Calculated properties

Within DFT (PBEsol), orthorhombic VNbN2 (space group Pmm2) (in the unit cell of TaNbN2) is found to have a DOS near EF (about ±0.2 eV) of 0.146 states/eV per atom.
trigonal AgBiMgCl6 (space group P-31c) was studied in r2SCAN+rVV10, where its EFG tensor eigenvalue Vzz for Ag equals -0.037 ×10²¹ V/m², its η of the EFG at Ag equals 0.00, its EFG tensor eigenvalue Vzz for Bi equals 5.55 ×10²¹ V/m², its η of the EFG at Bi equals 0.00, its absolute value of eQV_zz/h at the bismuth nucleus equals 56.7 MHz and its max. NQR freq. (Bi) equals 9.44 MHz.